First-principles data

ordered Mg2.5Zn2.5Pd (space group Immm, No. 71) | DFT-r2SCAN | maximum ρλ over the transport axes 16.4 ×10⁻¹⁶ Ω m²